At the r2SCAN level, the Mn-Ni-Ga compound Mn$_7$Ni$_2$Ga$_7$ (No. 25) shows a magnetic moment of 0.00 μB per formula unit.
According to SCAN, the La-Mn-Ga compound LaMnGa$_3$ (No. 221) has a magnetic moment of 0.00 μB per formula unit.
At the r2SCAN level, ZrPdPt2 (P4/mmm) shows a magnetic moment of 0.00 μB per formula unit.
According to r2SCAN, nickel platinum arsenide (Ni$_5$Pt$_6$As) (No. 71) has a magnetic moment of 5.80 μB per formula unit.